First-principles data

amorphous Zr₅IrN₄
functional: r²SCAN
remark: a learned potential made the glass; this method failed its lab check
total thermal conductivity k (100 K): 1.01 W/(m·K)
total thermal conductivity k (150 K): 1.42 W/(m·K)
total thermal conductivity k (200 K): 1.79 W/(m·K)
total thermal conductivity k (250 K): 2.13 W/(m·K)
total thermal conductivity k (400 K): 3.15 W/(m·K)
total thermal conductivity k (500 K): 3.83 W/(m·K)

amorphous Mo-N-Ti (33 at.% N and 20 at.% Ti, balance Mo)
functional: r²SCAN
remark: a learned potential made the glass; this method failed its lab check
total thermal conductivity k (100 K): 1.76 W/(m·K)
total thermal conductivity k (150 K): 2.51 W/(m·K)
total thermal conductivity k (200 K): 3.21 W/(m·K)
total thermal conductivity k (250 K): 3.89 W/(m·K)
total thermal conductivity k (400 K): 5.87 W/(m·K)
total thermal conductivity k (500 K): 7.19 W/(m·K)

W-Zr-B glass (13 at.% Zr and 10 at.% B, balance W)
functional: r²SCAN
remark: a learned potential made the glass; this method failed its lab check
total thermal conductivity k (100 K): 2.01 W/(m·K)
total thermal conductivity k (150 K): 2.85 W/(m·K)
total thermal conductivity k (200 K): 3.65 W/(m·K)
total thermal conductivity k (250 K): 4.45 W/(m·K)
total thermal conductivity k (400 K): 6.89 W/(m·K)
total thermal conductivity k (500 K): 8.54 W/(m·K)

amorphous Ni54Ti27Zr19
functional: r²SCAN
remark: a learned potential made the glass; this method failed its lab check
total thermal conductivity k (100 K): 1.85 W/(m·K)
total thermal conductivity k (150 K): 2.61 W/(m·K)
total thermal conductivity k (200 K): 3.32 W/(m·K)
total thermal conductivity k (250 K): 4.01 W/(m·K)
total thermal conductivity k (400 K): 6.06 W/(m·K)
total thermal conductivity k (500 K): 7.43 W/(m·K)